Computed values

r2SCAN meta-GGA run on SnHf₄C₂P (space group P-6m2, #187) finished: Hf 5d partial density of states at the Fermi level per eV per Hf atom = 0.37, Sn 5s partial density of states at the Fermi level per eV per Sn atom = 0.009, Sn 5p partial density of states at the Fermi level per eV per Sn atom = 0.080, C 2p partial density of states at the Fermi level per eV per C atom = 0.030, P 3p partial density of states at the Fermi level per eV per P atom = 0.050
r2SCAN+rVV10 with HSE06 band edges run on ordered MoSe₀.₅S₁.₅ (space group P3m1, #156), substitutional nitrogen on the sulfur site (N_S), Wyckoff position 1b at (1/3, 2/3, 0.88), growth conditions that minimize the defect formation energy finished: formation energy at the VBM for charge state 0 = 1.66 eV, formation energy at the VBM for charge state -1 = 1.82 eV
r2SCAN meta-GGA run on Ti₂HfN₃ (space group C2/m, #12), +1% equibiaxial strain in (010) finished: DOS near EF (about ±0.4 eV) = 0.389 states/eV per atom, E_strain = 3.669 meV per atom, ⟨σ∥⟩ (tension positive) = 5.815 GPa
r2SCAN+rVV10 with HSE06 band edges run on 3R-molybdenum diselenide, molybdenum-on-selenium antisite defect (Mo_Se), Wyckoff position 3a (0, 0, 0.42) finished: number of singly occupied orbitals in the +1 charge state = 1, number of singly occupied orbitals in the 0 charge state = 2, number of singly occupied orbitals in the -1 charge state = 3